Simulation summary

Formula  Space group  Theory  Formation energy from the elements [eV per atom]
Ag$_{3}$CsTe$_{2}$  C2/m  r2SCAN+rVV10  -0.48